Computed values

- In4AlAs3Sb2 [Imm2]: HISS CBM effective mass 0.06 m_e
- MgZnPtO4 [Imma]: r²SCAN+D3(BJ)-ATM CBM effective mass 0.47 m_e